Compound  Symmetry  Method  Total magnetic moment [μB/formula unit]
tetragonal YC2  I4/mmm  r2SCAN  0.00
MnNi$_5$  Cmmm, no. 65  r2SCAN  7.01